Calculated properties

[r2SCAN] V5Mo4 (I4/mmm): interband ε_2 at 0.5 eV = 72, interband ε_2 at 0.75 eV = 50, interband ε_2 at 1 eV = 37, interband ε_2 at 1.25 eV = 32, interband ε_2 at 1.5 eV = 31, interband ε_2 at 2 eV = 28